DFT results

BiTe (bismuth monotelluride) (P6_3/mmc) | PET-OMAD-S (machine-learned potential) | volume of the conventional unit cell: 125.5 Å³ | number of formula units Z: 2
Na2SrSnBr6 (R3) | DFT-LDA | volume of the conventional unit cell (hexagonal axes): 917.0 Å³ | number of formula units Z: 3